With r2SCAN, we obtain for Bi2AcO4Br (P4/mmm) a cell volume V (Z = 1) of 154.1 Å³ and a volume per atom of 19.26 Å³.

Calculations on Zn4HgSTe4 (Cm) with PET-OMAD-S (machine-learned potential) yield a cell volume of 548.0 Å³ and a number of atoms in the cell of 20.

With HSEsol, we obtain for defect chalcopyrite CdGa2Te4 (I-4) a conventional cell volume of 440.2 Å³ and a number of formula units Z of 2.

Calculations on 3R-MoSSe with rev-vdW-DF2 yield a unit cell volume (hexagonal axes, Z = 3) of 174.3 Å³.

Calculations on GaNbIr2 (P4/mmm) with r2SCAN yield a unit cell volume of 59.24 Å³ and a number of atoms in the cell of 4.

With PBE+D3(BJ), we obtain for SbVP2I2 (P-6m2) a unit cell volume (Z = 1) of 149.2 Å³.

With r²SCAN+rVV10, we obtain for Ga2Ge3Bi5 (P1) a cell volume (80 atoms) of 2309 Å³ and a volume per atom of 28.86 Å³.

With PBE+D3, we obtain for ZnB12O14(OH)10 (P21/c) a volume of the unit cell (94 atoms) of 845.1 Å³.

With PBEsol, we obtain for AuPt5 (P2/m) a cell volume (6 atoms) of 92.03 Å³.

Calculations on Al6NiCoTa4 (P2/m) with EAM (force field) (remark: doubtful: it relaxed to a cell whose proportions differ from the given one's by over 8%) yield a unit-cell volume (Z = 1) of 191.7 Å³ and a volume per atom of 15.97 Å³.

Calculations on Tl2S (P-3m1) with r2SCAN yield a unit-cell volume of 95.76 Å³ and a number of atoms in the cell of 3.

Calculations on AlPt2Sc (Fm-3m) with r2SCAN yield a cell volume (16 atoms) of 256.2 Å³.